DFT results

| Formula | Symmetry | Method | Cell volume (Z = 1) [Å³] |
|---|---|---|---|
| SmLa2O4Cl | P4/mmm | SOGGA | 143.3 |